DFT results

| Formula | Symmetry | Method | Density [g/cm³] | Energy above competing phases [meV/atom] |
|---|---|---|---|---|
| Cs2MnF5 | P4/mmm | DFT (r2SCAN) | 3.94 | -33 |